- LiCoTe2 [R-3m]: PET-OMAD-S (machine-learned potential) unit cell volume (hexagonal axes) 246.1 Å³, number of formula units Z 3, volume per atom 20.51 Å³
- Au-Ga-Sn compound AuGaSn [P-6m2]: DFT (r2SCAN) cell volume 127.9 Å³, number of formula units Z 2
- stishovite (SiO2) [P42/mnm]: BLYP unit cell volume (Z = 2) 50.07 Å³
- C10H10Cl4N6Zn [Cmc21]: r²SCAN+rVV10 conventional cell volume (Z = 4) 1580 Å³, volume per atom 12.74 Å³
- barium chromium oxide (BaCrO4) [I4_1/amd]: DFT (r2SCAN) cell volume V 426.2 Å³, number of formula units Z 4
- SrAl2C2 [Fddd]: DFT (r2SCAN) unit cell volume 558.8 Å³, number of atoms in the cell 40, volume per atom 13.97 Å³
- ruthenium cobalt iridium silicide (RuCoIr2Si8) [P2/m]: PET-OMat-S (machine-learned potential) conventional cell volume (Z = 1) 179.1 Å³, volume per atom 14.92 Å³
- Ba2SeH2 [P-3m1]: BLYP cell volume 145.2 Å³, number of formula units Z 1